First-principles data

Calculations on MnGeO3 [R3c] with r²SCAN yield a cell volume V (hexagonal axes) of 295.5 Å³ and a number of formula units Z of 6. With GGA-PBEsol, we obtain for ScInGa2O6 [R3] a unit cell volume (hexagonal axes) of 328.1 Å³ and a number of atoms in the cell of 30. Calculations on InAl2Sb3 [P3m1] with WC yield a cell volume V of 184.3 Å³ and a number of formula units Z of 1. With rSCAN, we obtain for YRhS [F-43m] a volume of the unit cell of 232.8 Å³, a number of formula units Z of 4 and a volume per atom of 19.40 Å³. Calculations on zinc-blende ZnS [F-43m] with LAK yield a unit cell volume (Z = 4) of 163.3 Å³. Calculations on AcNi2Sb2 [P4mm] with r²SCAN yield a conventional cell volume of 348.9 Å³, a number of formula units Z of 3 and a volume per atom of 23.26 Å³. With PBE+D3, we obtain for AgTaO3 [R3c] a cell volume (hexagonal axes, Z = 6) of 366.3 Å³. Calculations on AgCdBeBS4 [I-4] with r²SCAN+rVV10 yield a cell volume V (16 atoms) of 278.1 Å³. With GGA-PBEsol, we obtain for CaIrO3-type Ga2O3 [Cmcm] a cell volume (20 atoms) of 185.4 Å³. Calculations on CsPbF3 [R3c] with r²SCAN+rVV10 yield a volume of the unit cell (hexagonal axes) of 643.5 Å³ and a number of formula units Z of 6. Calculations on Cs2CdZn2O4 [C2/m] with GGA-PBEsol yield a cell volume V (18 atoms) of 307.1 Å³ and a volume per atom of 17.06 Å³. With r²SCAN, we obtain for GaAl3N4 [Pm] a conventional cell volume of 85.20 Å³, a number of formula units Z of 1 and a volume per atom of 10.65 Å³. With GGA-PBEsol, we obtain for HfSi5C6 [P3m1] a unit cell volume of 134.1 Å³ and a number of atoms in the cell of 12. With r²SCAN, we obtain for B2 ZrCo [Pm-3m] a volume of the conventional unit cell (Z = 1) of 33.06 Å³ and a volume per atom of 16.53 Å³. With HSE, we obtain for Rb2Cu2Cl5 [Ima2] a unit cell volume (36 atoms) of 1008 Å³. With r²SCAN, we obtain for CuPt2Se4 [P2/m] a unit cell volume of 289.9 Å³ and a number of formula units Z of 2. Calculations on HgZnBe2Te4 [P2221] with r²SCAN+rVV10 yield a unit cell volume of 422.6 Å³ and a number of atoms in the cell of 16. Calculations on Cr4AgZnSe8 [F-43m] with optPBE-vdW yield a cell volume V of 1225 Å³, a number of atoms in the cell of 56 and a volume per atom of 21.88 Å³. Calculations on Ta2MoS4Se2 [P-6m2] with r²SCAN+rVV10 yield a unit cell volume (9 atoms) of 184.6 Å³ and a volume per atom of 20.52 Å³. Calculations on wadsleyite (Mg2SiO4) [Imma] with rigid-ion Morse (force field) yield a unit cell volume of 553.3 Å³ and a number of atoms in the cell of 56. With DFT-LDA, we obtain for W4NiGaS8 [F-43m] a cell volume of 934.0 Å³ and a number of atoms in the cell of 56. With PBE+U, we obtain for Gd2IrGe3 [P63/mmc] a conventional cell volume of 505.2 Å³ and a number of formula units Z of 4. Calculations on ZnBeTe2 [Cmmm] with r²SCAN+rVV10 yield a volume of the conventional unit cell (16 atoms) of 423.4 Å³ and a volume per atom of 26.46 Å³. Calculations on Pt2Pd2GeSi [Cm] with GGA-PBEsol yield a volume of the unit cell (24 atoms) of 377.6 Å³.